Calculated properties

Formula & Space group & Case & Theory & Result \\
\hline
TiRuP & Pnma, No. 62 & - & DFT (r2SCAN) & nearest neighbours (Ru–P) 2.34 Å; nearest neighbours (Ti–P) 2.63 Å \\
Pd$_2$Tl$_3$ & P$\bar{3}$m1, No. 164 & (10$\bar{1}$0) in-plane biaxial strain of -0.8% & hybrid DFT (HSE06) & calculated band gap 0.0 eV \\